Computed values

According to PBE, monoclinic Zr-Be compound ZrBe in C2/m has a mean distance from Be to its 12 nearest neighbours of 2.881 Å and a mean distance from Zr to its 12 nearest neighbours of 2.930 Å.